DFT results

amorphous As22Te66Se12; r2SCAN+rVV10 (remark: a learned potential made the glass); harmonic heat capacity (500 K): 0.224 J/(g K); harmonic heat capacity (600 K): 0.225 J/(g K)
a-Ge34Si31Se35 (at.%); r2SCAN+rVV10 (remark: a learned potential made the glass); harmonic heat capacity (100 K): 0.226 J/(g K); harmonic heat capacity (150 K): 0.290 J/(g K); harmonic heat capacity (200 K): 0.329 J/(g K); harmonic heat capacity (250 K): 0.352 J/(g K); harmonic heat capacity (300 K): 0.367 J/(g K); harmonic heat capacity (400 K): 0.384 J/(g K)
a-Hf0.54Zr0.46O1.15N0.567; r2SCAN+rVV10 (remark: a learned potential made the glass); harmonic heat capacity (500 K): 0.367 J/(g K); harmonic heat capacity (600 K): 0.380 J/(g K)
a-In16Ge25Sb11Se48 (at.%); r2SCAN+rVV10 (remark: a learned potential made the glass); harmonic heat capacity (100 K): 0.210 J/(g K); harmonic heat capacity (150 K): 0.245 J/(g K); harmonic heat capacity (200 K): 0.261 J/(g K); harmonic heat capacity (250 K): 0.268 J/(g K); harmonic heat capacity (300 K): 0.273 J/(g K); harmonic heat capacity (400 K): 0.278 J/(g K)
a-As5Te28Se67 (at.%); r2SCAN+rVV10 (remark: a learned potential made the glass); harmonic heat capacity (500 K): 0.266 J/(g K); harmonic heat capacity (600 K): 0.267 J/(g K)
a-(Nb2O5)0.315(La2O3)0.298(TiO2)0.387; r2SCAN+rVV10 (remark: a learned potential made the glass); harmonic heat capacity (100 K): 0.192 J/(g K); harmonic heat capacity (150 K): 0.283 J/(g K); harmonic heat capacity (200 K): 0.351 J/(g K); harmonic heat capacity (250 K): 0.401 J/(g K); harmonic heat capacity (300 K): 0.437 J/(g K); harmonic heat capacity (400 K): 0.484 J/(g K)
amorphous Ge32Sb15Se28Te25; r2SCAN+rVV10 (remark: a learned potential made the glass); harmonic heat capacity (500 K): 0.258 J/(g K); harmonic heat capacity (600 K): 0.259 J/(g K)
amorphous Ta66Nb18Zr11La5 oxide; r2SCAN+rVV10 (remark: a learned potential made the glass); harmonic heat capacity (100 K): 0.141 J/(g K); harmonic heat capacity (150 K): 0.207 J/(g K); harmonic heat capacity (200 K): 0.259 J/(g K); harmonic heat capacity (250 K): 0.298 J/(g K); harmonic heat capacity (300 K): 0.328 J/(g K); harmonic heat capacity (400 K): 0.366 J/(g K)
a-Si0.86Mg0.14O1.353N0.338; r2SCAN+rVV10 (remark: a learned potential made the glass); harmonic heat capacity (100 K): 0.241 J/(g K); harmonic heat capacity (150 K): 0.398 J/(g K); harmonic heat capacity (200 K): 0.533 J/(g K); harmonic heat capacity (250 K): 0.646 J/(g K); harmonic heat capacity (300 K): 0.741 J/(g K); harmonic heat capacity (400 K): 0.884 J/(g K)
a-Ge10Sb28Se42S20 (at.%); r2SCAN+rVV10 (remark: a learned potential made the glass); harmonic heat capacity (500 K): 0.302 J/(g K); harmonic heat capacity (600 K): 0.304 J/(g K)
a-(Ta2O5)0.56(Sc2O3)0.44; r2SCAN+rVV10 (remark: a learned potential made the glass); harmonic heat capacity (500 K): 0.437 J/(g K); harmonic heat capacity (600 K): 0.453 J/(g K)
amorphous Fe68Nb16B16 alloy (at.%); r2SCAN (remark: a learned potential made the glass); harmonic heat capacity (500 K): 0.434 J/(g K); harmonic heat capacity (600 K): 0.441 J/(g K)
a-Ge27Sb10Te29Se34 (at.%); r2SCAN+rVV10 (remark: a learned potential made the glass); harmonic heat capacity (100 K): 0.195 J/(g K); harmonic heat capacity (150 K): 0.225 J/(g K); harmonic heat capacity (200 K): 0.239 J/(g K); harmonic heat capacity (250 K): 0.246 J/(g K); harmonic heat capacity (300 K): 0.250 J/(g K); harmonic heat capacity (400 K): 0.255 J/(g K)
a-(In2O3)0.379(ZnO)0.359(WO3)0.262; r2SCAN+rVV10 (remark: a learned potential made the glass); harmonic heat capacity (100 K): 0.173 J/(g K); harmonic heat capacity (150 K): 0.243 J/(g K); harmonic heat capacity (200 K): 0.296 J/(g K); harmonic heat capacity (250 K): 0.335 J/(g K); harmonic heat capacity (300 K): 0.364 J/(g K); harmonic heat capacity (400 K): 0.400 J/(g K)
a-(TiO2)0.717(ZrO2)0.214(Ta2O5)0.07; r2SCAN+rVV10 (remark: a learned potential made the glass); harmonic heat capacity (100 K): 0.191 J/(g K); harmonic heat capacity (150 K): 0.307 J/(g K); harmonic heat capacity (200 K): 0.400 J/(g K); harmonic heat capacity (250 K): 0.470 J/(g K); harmonic heat capacity (300 K): 0.522 J/(g K); harmonic heat capacity (400 K): 0.589 J/(g K)
amorphous Co70B12P18 alloy (at.%); r2SCAN (remark: a learned potential made the glass); harmonic heat capacity (500 K): 0.490 J/(g K); harmonic heat capacity (600 K): 0.498 J/(g K)